Computed values

| crystal | system | theory | remark | conductivity effective mass along a at 300 K [m0] | conductivity effective mass m*_σ along c (T = 300 K) [m0] |
|---|---|---|---|---|---|
| rhombohedral bismuth triselenide | electrons in the conduction band | PBEsol on HSE06 bands + SOC | The mobility isn't shown to be converged with the carriers' mesh of wavevectors | 0.11 | 0.34 |